Computed values

Pd2Mg9Sr (space group I41/amd) was studied in r2SCAN, where its width of hyperbolic range equals 0.00 eV and its mean interband ε2 from 800 to 2500 nm equals 46.

Zn2CuMg4 (space group R-3m) was studied in r2SCAN, where its mean Bader charge (Mg) equals 1.47 e, its mean Bader charge (Cu) equals -1.52 e and its mean Bader charge (Zn) equals -2.18 e.

Within SevenNet-l3i5 (machine-learned potential), NaMg5 (space group P6/mmm) is found to have a lowest optical phonon at the zone centre (negative if imaginary) of 14.03 cm⁻¹.

the Ba0.5Sr0.5Zr0.5Ti0.5O3/LaScO3 heterojunction, coherently strained to (001)-oriented Ba0.5Sr0.5Zr0.5Ti0.5O3 was studied in a dielectric-dependent hybrid + SOC, where its hole barrier from the first layer into the second equals -0.016 eV, its computed first layer's gap equals 4.225 eV and its computed second layer's gap equals 6.168 eV.

A (010) slab of calcium metaniobate (CaNb2O6) (space group C2/m) (top layer CaNb2O6, then CaNb2O6) was studied in r2SCAN, where its surface energy equals 1.0 J/m².

CeBaTl2F8 (space group Pmmm) was studied in HSE06, where its computed least direct gap equals 2.12 eV, its computed band gap with spin-orbit coupling equals 2.02 eV and its computed least direct gap with spin-orbit coupling equals 2.02 eV.

Within r2SCAN, Pt5Cu2 (space group C2/c) is found to have a formation energy of -0.1 eV per atom.

Within r2SCAN+rVV10, the SrSn2As2(0001) [R-3m]/ZnSnF6(01-12) [R-3] interface (remark: this method failed a lab check: work of separation) is found to have a work of separation of 0.305 J/m².

Within r2SCAN, BaHfPt (space group P4/nmm) is found to have a resistivity times mean free path along worst axis of 19.3 ×10⁻¹⁶ Ω m².

Au2MnCl8 (space group C2/c) was studied in r2SCAN+U+rVV10, where its mean Bader charge (Mn) equals 1.45 e, its mean Bader charge (Au) equals 0.85 e and its mean Bader charge (Cl) equals -0.39 e.

ZnScTe (space group R-3m) was studied in r2SCAN+rVV10, where its exfoliation energy equals 16.4 meV/Å², its exfoliation energy equals 44 meV/atom, its exfoliation energy from a better stacking equals 17.7 meV/Å², its layer states at Fermi level equals 0.26 per eV per atom and its layer band overlap equals 0.58 eV.

Ir2HfSc2 (space group P-3m1) was studied in HSE06, where its lowest optical phonon at the zone centre (negative if imaginary) equals 123.5 cm⁻¹.

Zn2KH5 (space group Pnma) was studied in DD-r2SCANH with spin-orbit coupling, where its excess of the least direct gap over the band gap by DD-r2SCANH equals 0.00 eV.

Within r2SCAN, Zn2Ag5Cu (space group Amm2) is found to have a states at the Fermi level of 0.24 per eV per atom.

MgAgAl3 (space group P-1) was studied in r2SCAN, where its reflectance (450 nm) equals 81 %, its reflectance (550 nm) equals 80 %, its reflectance (633 nm) equals 80 % and its reflectance (650 nm) equals 80 %.

Within r2SCAN+rVV10, H5Se (space group Cm) is found to have a volume of 12 Å³ per atom.

F incorporated on the Te sublattice in lanthanum oxytelluride (La2O2Te) (space group I4/mmm) was studied in HSE06, where its transition level above valence band (+1/0) equals 2.40 eV and its transition level below conduction band (+1/0) equals 0.37 eV.

Within r2SCAN+U, Ce5C2Br9 (space group Pnma) (remark: Two compounds that might be among its lowest competing phases, Ce5C2Br8 (structure by analogy, space group P-1, with 60 atoms in its primitive cell) and Ce12C6Br17 (structure by analogy, space group C2/c, with 70 atoms in its primitive cell), went uncalculated, so the energy above the hull may be too low) is found to have an energy above hull of 0.0 meV/atom.

Within r2SCAN, Au8Mg (space group I4/mmm) is found to have a computed band gap of 0.0 eV.

CdNa2GeSeS3 (space group Cm) was studied in PBEsol, where its density equals 3.921 g/cm³, its mean distance to the nearest neighbour equals 2.478 Å, its lattice constant a equals 6.515 Å, its lattice constant b equals 10.24 Å, its lattice constant c equals 6.017 Å and its β of the conventional cell equals 121.0 °.

Within r2SCAN, Cr4MnZnS8 (space group F-43m) is found to have an energy above hull of 1 meV/atom, a cohesive energy of 4.11 eV/atom and a density of 3.83 g/cm³.

Within r2SCAN, Zn2GaAl9 (space group P4/mmm) is found to have an elastic constant (C11) of 133 GPa, an elastic constant (C12) of 65.0 GPa, an elastic constant (C13) of 65.1 GPa, an elastic constant (C33) of 132 GPa, an elastic constant (C44) of 36.9 GPa and an elastic constant (C66) of 35.3 GPa.

Ti6MnGa2 (space group P-62m) was studied in r2SCAN, where its electrons per atom (filled shells, Ga 4p) equals 2.7 and its band centre from the Fermi level (filled shells, Ga 4p) equals -2.31 eV.

Within HSE06, ReCrLaO6 (space group P-31c) is found to have a computed band gap of 1.5 eV.